Calculated properties

compound & symmetry & theory & result \\
\hline
Au4 Ca3 Mg7 & C2/m & DFT (r2SCAN) & electrons per atom (filled shells, Au 5d) 9.8; band centre from the Fermi level (filled shells, Au 5d) -5.04 eV \\
Cu4 Nb1 Ti1 & Immm & DFT (r2SCAN) & electrons per atom (filled shells, Ti 3d) 3.0; band centre from the Fermi level (filled shells, Ti 3d) -1.75 eV; electrons per atom (filled shells, Nb 4d) 4.6; band centre from the Fermi level (filled shells, Nb 4d) -2.29 eV; electrons per atom (filled shells, Cu 3d) 9.7; band centre from the Fermi level (filled shells, Cu 3d) -3.31 eV \\
Cu1 Nb2 Se4 & P3m1 & r2SCAN+rVV10 & electrons per atom (filled shells, Cu 3d) 9.7; band centre from the Fermi level (filled shells, Cu 3d) -2.72 eV; electrons per atom (filled shells, Nb 4d) 4.2; band centre from the Fermi level (filled shells, Nb 4d) -2.61 eV; electrons per atom (filled shells, Se 4p) 4.4; band centre from the Fermi level (filled shells, Se 4p) -3.52 eV \\
Ir1 K3 Rh2 Se6 & C2/m & DFT (r2SCAN) & electrons per atom (filled shells, K 3p) 6.0; band centre from the valence band top (filled shells, K 3p) -14.54 eV; electrons per atom (filled shells, Rh 4d) 8.0; band centre from the valence band top (filled shells, Rh 4d) -2.22 eV; electrons per atom (filled shells, Ir 5d) 7.7; band centre from the valence band top (filled shells, Ir 5d) -2.29 eV \\
Ca2 La3 O14 Sb3 & R-3m & DFT (r2SCAN) & electrons per atom (filled shells, La 5d) 1.1; band centre from the valence band top (filled shells, La 5d) -1.81 eV; electrons per atom (filled shells, La 4f) 0.2; band centre from the valence band top (filled shells, La 4f) -0.77 eV; electrons per atom (filled shells, Sb 5s) 0.7; band centre from the valence band top (filled shells, Sb 5s) -7.47 eV \\
YPt4ZnAl2 & R-3m & DFT (r2SCAN) & electrons per atom (filled shells, Al 3p) 2.3; band centre from the Fermi level (filled shells, Al 3p) -3.99 eV \\
YAg2Ge2 & I4/mmm & DFT (r2SCAN) & electrons per atom (filled shells, Ge 4p) 3.2; band centre from the Fermi level (filled shells, Ge 4p) -3.52 eV \\
C6H10N4 & P21/c & r2SCAN+rVV10 & electrons per atom (filled shells, C 2p) 2.7; band centre from the valence band top (filled shells, C 2p) -5.93 eV; electrons per atom (filled shells, H 1s) 0.7; band centre from the valence band top (filled shells, H 1s) -6.43 eV; electrons per atom (filled shells, N 2p) 3.8; band centre from the valence band top (filled shells, N 2p) -4.50 eV \\
Zr2Ir5AlB2 & P4/mbm & DFT (r2SCAN) & electrons per atom (filled shells, Zr 4d) 2.9; band centre from the Fermi level (filled shells, Zr 4d) -3.94 eV; electrons per atom (filled shells, Ir 5d) 7.9; band centre from the Fermi level (filled shells, Ir 5d) -4.07 eV; electrons per atom (filled shells, Al 3p) 2.3; band centre from the Fermi level (filled shells, Al 3p) -4.58 eV \\
rhombohedral BiI3 & - & r2SCAN+rVV10 & electrons per atom (filled shells, Bi 6s) 2.0; band centre from the valence band top (filled shells, Bi 6s) -9.98 eV; electrons per atom (filled shells, Bi 6p) 2.3; electrons per atom (filled shells, I 5p) 5.2; band centre from the valence band top (filled shells, I 5p) -1.27 eV \\
C4H8N4O2 & P-1 & r2SCAN+rVV10 & electrons per atom (filled shells, N 2p) 4.0; band centre from the valence band top (filled shells, N 2p) -5.37 eV \\
Ba1 Na2 Sn1 Te4 & I-42m & r2SCAN+rVV10 & electrons per atom (filled shells, Ba 5p) 6.0; band centre from the valence band top (filled shells, Ba 5p) -13.43 eV; electrons per atom (filled shells, Sn 5s) 1.4; band centre from the valence band top (filled shells, Sn 5s) -7.96 eV; electrons per atom (filled shells, Sn 5p) 2.3; electrons per atom (filled shells, Te 5s) 1.8 \\
O8 S2 Zr1 & Pnma & DFT (r2SCAN) & electrons per atom (filled shells, Zr 4d) 1.7; band centre from the valence band top (filled shells, Zr 4d) -5.08 eV; electrons per atom (filled shells, S 3p) 1.2; band centre from the valence band top (filled shells, S 3p) -6.45 eV; electrons per atom (filled shells, O 2p) 4.9; band centre from the valence band top (filled shells, O 2p) -3.11 eV \\
Rb1 Sc1 Sn1 Te3 & P21/m & r2SCAN+rVV10 & electrons per atom (filled shells, Sn 5p) 2.2; electrons per atom (filled shells, Te 5s) 1.8; band centre from the valence band top (filled shells, Te 5s) -10.98 eV; electrons per atom (filled shells, Te 5p) 4.7; band centre from the valence band top (filled shells, Te 5p) -2.40 eV \\
Br3 Nd1 & Cmcm & r2SCAN+rVV10 & electrons per atom (filled shells, Nd 5d) 1.7; electrons per atom (filled shells, Br 4p) 5.3; band centre from the valence band top (filled shells, Br 4p) -1.83 eV \\
Cu1 In5 Sc1 & P4/mmm & DFT (r2SCAN) & electrons per atom (filled shells, Sc 3d) 2.0; band centre from the Fermi level (filled shells, Sc 3d) -1.92 eV; electrons per atom (filled shells, Cu 3d) 9.7; band centre from the Fermi level (filled shells, Cu 3d) -3.72 eV; electrons per atom (filled shells, In 5s) 1.1; band centre from the Fermi level (filled shells, In 5s) -5.80 eV \\